{"compound": "Nb2BeB2", "space_group": "P4/mbm, #127", "method": "r2SCAN", "unit cell volume [Å³]": 109.7, "number of formula units Z": 2}
{"compound": "YNbS4", "space_group": "C2/c", "method": "r2SCAN", "unit cell volume (Z = 4) [Å³]": 521.2}
{"compound": "FeIrO4", "space_group": "I4_1md, #109", "method": "r²SCAN+U", "unit cell volume [Å³]": 253.7, "number of atoms in the cell": 24}
{"compound": "Cs2As3", "space_group": "Fmmm, #69", "method": "HSEsol", "unit cell volume [Å³]": 1554, "number of atoms in the cell": 40}
{"compound": "CoAgCu2", "space_group": "P-6m2, #187", "method": "EAM (force field)", "unit cell volume (Z = 1) [Å³]": 53.27}
{"compound": "In4PAs2Sb", "space_group": "Cm, #8", "method": "PET-OMat-S (machine-learned potential)", "unit cell volume [Å³]": 487.6, "number of atoms in the cell": 16}
{"compound": "TaTiSi", "space_group": "I4/mmm, #139", "method": "HSE06", "unit cell volume (Z = 4) [Å³]": 185.9}
{"compound": "Mg", "space_group": "Fm-3m", "method": "PET-OMAD-S (machine-learned potential)", "unit cell volume (4 atoms) [Å³]": 90.12}
{"compound": "RbMnTe2", "space_group": "I-4m2, #119", "method": "r²SCAN+rVV10", "unit cell volume [Å³]": 275.9, "number of atoms in the cell": 8}
{"compound": "KTA (potassium titanyl arsenate)", "method": "r²SCAN+rVV10", "unit cell volume (64 atoms) [Å³]": 920.3}
{"compound": "ZrTiPt2Si2", "space_group": "Pmn2_1, #31", "method": "PET-OMat-S (machine-learned potential)", "unit cell volume [Å³]": 189.3, "number of formula units Z": 2}
{"compound": "TiPt2", "space_group": "I4/mmm, #139", "method": "r²SCAN+D3(BJ)+SOC", "unit cell volume [Å³]": 91.65, "number of formula units Z": 2}
{"compound": "Mg2AuNi", "space_group": "P4/mmm, #123", "method": "r2SCAN", "unit cell volume [Å³]": 62.51, "number of formula units Z": 1, "volume per atom [Å³]": 15.63}
{"compound": "LaMg2Zn3", "space_group": "P6/mmm, #191", "method": "r2SCAN", "unit cell volume [Å³]": 122.2, "number of formula units Z": 1}
{"compound": "TiAu2", "space_group": "I4/mmm", "method": "MACE-MPA-0 (machine-learned potential)", "unit cell volume [Å³]": 103.3, "number of atoms in the cell": 6, "volume per atom [Å³]": 17.22}
{"compound": "Pb8Ti7NbO24", "space_group": "Pm-3m", "method": "HSE06", "unit cell volume (Z = 1) [Å³]": 488.8}
{"compound": "LaCo2Ge2", "space_group": "I4/mmm", "method": "r²SCAN+SOC", "unit cell volume [Å³]": 169.9, "number of formula units Z": 2, "volume per atom [Å³]": 16.99}
{"compound": "WOCl2 (tungsten oxydichloride)", "space_group": "Immm, #71", "method": "r²SCAN+U+rVV10", "unit cell volume (Z = 2) [Å³]": 159.0}
{"compound": "Ba2Ag3Zn2", "space_group": "C2/m, #12", "method": "r2SCAN", "unit cell volume (14 atoms) [Å³]": 373.7}
{"compound": "Co2Pt3Ni3", "space_group": "Pmmm, #47", "method": "PBEsol", "unit cell volume [Å³]": 98.38, "number of formula units Z": 1, "volume per atom [Å³]": 12.30}
{"compound": "TiRhCuSn", "space_group": "F-43m, #216", "method": "r2SCAN", "unit cell volume [Å³]": 245.4, "number of formula units Z": 4}
{"compound": "PbGeSi8", "space_group": "Cm, #8", "method": "PBE", "unit cell volume [Å³]": 448.4, "number of formula units Z": 2}
{"compound": "CuScSe2", "space_group": "P3m1, #156", "method": "r2SCAN", "unit cell volume [Å³]": 83.64, "number of formula units Z": 1}
{"compound": "InB4N3P2", "space_group": "Imm2, #44", "method": "optB88-vdW", "unit cell volume (20 atoms) [Å³]": 205.1}
{"compound": "Mg2AgInTe4", "space_group": "I-42m, #121", "method": "PBEsol", "unit cell volume (16 atoms) [Å³]": 530.9}
{"compound": "Al36(CN)N35", "space_group": "Cm, #8", "method": "r2SCAN", "unit cell volume [Å³]": 1520, "number of formula units Z": 2}
{"compound": "ZrNbMoN5", "space_group": "Pnma, #62", "method": "r2SCAN", "unit cell volume (Z = 4) [Å³]": 410.9}
{"compound": "Pr2Co2SnC", "space_group": "Immm, #71", "method": "r2SCAN", "unit cell volume [Å³]": 238.1, "number of atoms in the cell": 12}
{"compound": "ordered Sn1.5Ge1.5N4", "space_group": "Pm, #6", "method": "PET-OMat-S+D3(BJ) (machine-learned potential)", "unit cell volume [Å³]": 200.1, "number of atoms in the cell": 14, "volume per atom [Å³]": 14.29}
{"compound": "Co2NiSn", "space_group": "P4/mmm, #123", "method": "PBEsol", "unit cell volume [Å³]": 49.63, "number of atoms in the cell": 4}
{"compound": "Ba3CrNp2O9", "space_group": "P-3m1, #164", "method": "r2SCAN", "unit cell volume [Å³]": 228.6, "number of atoms in the cell": 15}
{"compound": "CrSe2 (chromium diselenide)", "space_group": "Pa-3, #205", "method": "HSE06", "unit cell volume (Z = 4) [Å³]": 229.3}